Q: What does PBEsol give for a neutral missing B atom (site 2 of 4) in MnTaB₄ (R3m, rhombohedral) (+1% biaxial (0001) strain, 24-atom supercell, elemental reference states)?
A: The E_f is 2.4 eV.

Q: What does PBE give for a neutral missing C atom (site 1 of 3) in Ta₃Hf₂C₅ (C2/m, monoclinic) (30-atom supercell, referenced to the pure elements)?
A: The E_f is 0.8 eV.

Q: What does BLYP give for a neutral S vacancy (site 2 of 2) in Sc2GaAlS6 (R3) (30-atom cell, from the pure elements) (remark: doubtful: it includes the strain energy of another functional's geometry)?
A: The E_f is 1.3 eV.

Q: What does r²SCAN+D3(BJ)-ATM give for a neutral Mo-on-W antisite (next to 6 S) in Mo₂W₂S₇Te (P3m1, trigonal) (36-atom supercell, referenced to the pure elements)?
A: The E_f is -0.2 eV.

Q: What does PET-OMAD-S (machine-learned potential) give for a neutral missing S atom (next to 2 Sn and 1 Ti) in Sn₃TiS₄Te₄ (R3m, rhombohedral) (24-atom supercell, referenced to the pure elements)?
A: The E_f is 1.4 eV.

Task: estimate the PET-OMat-S+D3(BJ) (machine-learned potential) result for a neutral Sb-on-Ga antisite in Al3GaSb3Bi (Pmm2) (32-atom cell, from the pure elements).
Answer: E_f 1.6 eV

Q: What does LDA give for a neutral missing Ga atom (site 1 of 5) in AlGa₅As₆ (P3m1, trigonal) (48-atom supercell, referenced to the pure elements) (remark: doubtful: it includes the strain energy of another functional's geometry)?
A: The E_f is 3.4 eV.

Task: estimate the SevenNet-0+D3(BJ) (machine-learned potential) result for a neutral missing Ta atom in TaNaN₂ (R3̄m, rhombohedral) (28-atom supercell, referenced to the pure elements).
Answer: E_f 11.7 eV

Task: estimate the r2SCAN result for a neutral missing Ga atom (site 2 of 2) in ordered In₀.₅Ga₀.₅As (Amm2, orthorhombic) (32-atom supercell, referenced to the pure elements).
Answer: E_f 3.7 eV

Task: estimate the PBEsol+D3(BJ) result for a neutral missing Zn atom in ordered Cd₀.₅Zn₀.₅Te (R3m, rhombohedral) (28-atom supercell, referenced to the pure elements) (remark: doubtful: it includes the strain energy of another functional's geometry).
Answer: E_f 2.3 eV

Task: estimate the LDA result for a neutral S interstitial in Pb3SSe2 (Immm) (30-atom cell, from the pure elements).
Answer: E_f 1.0 eV

Task: estimate the r2SCAN result for a neutral missing O atom in Al₂BAs₃O₁₂ (C2, monoclinic) (O-rich).
Answer: E_f 2.7 eV

Q: What does r2SCAN give for a neutral O vacancy in CdGa2O4 (Pnma) (O-rich)?
A: The E_f is 4.6 eV.

Q: What does PET-OMAD-S (machine-learned potential) give for a neutral Ga-on-Al antisite in ordered TiGa₀.₅Al₀.₅ (Cmmm, orthorhombic) (32-atom supercell, referenced to the pure elements)?
A: The E_f is -0.2 eV.

Task: estimate the r²SCAN+U result for a neutral missing O atom in delafossite FeCuO₂ (O-rich).
Answer: E_f 4.5 eV

Task: estimate the PBEsol result for a neutral missing O atom (next to 3 Ga) in MgGaAlO₄ (R3m, rhombohedral) (28-atom supercell, referenced to the pure elements).
Answer: E_f 3.5 eV